Simulation summary

When KCuGaF6 (C2, #5) is calculated with LAK, the largest on-site spin moment is 0.802 μB. We ran OFR2 on Cs2ReF6 (P-3m1) and found that its largest on-site spin moment is 2.498 μB. When RaMoF6 (R-3m, #166) (-2% (11-20) biaxial strain) is calculated with PBEsol, the largest on-site spin moment is 1.668 μB, the ΔE vs. the undeformed cell is 4.853 meV/atom and the average in-plane stress (tensile positive) is -2.336 GPa. We ran HSE03 on a (11-20)-oriented NaLiCuF6 surface (P312, #149) (d_slab = 7.5 Å) and found that its largest on-site spin moment is 1.298 μB.